Calculated properties

Formula  Symmetry  Method  Volume of the conventional unit cell (hexagonal axes) [Å³]  Number of atoms in the cell  Volume per atom [Å³]
Sr2YPd9  R-3m  DFT-r2SCAN  680.0  36  18.89